Computed values

With r²SCAN, we obtain for NbVCo [Cmcm] (remark: the magnetic order is undecided) a net magnetic moment of 0.0 μB/atom.

With GGA-PBEsol, we obtain for the (11-20) NiAgCu2 surface [R3m] (3.9 Å film) a net magnetic moment of 0.1 μB/atom.

With r2SCAN+rVV10, we obtain for Al8O7Cl8 [P21/m] a net magnetic moment of 0.0 μB/atom.

With r²SCAN, we obtain for Pt4SeS3 [P-4m2] a net magnetic moment of 0.0 μB/atom.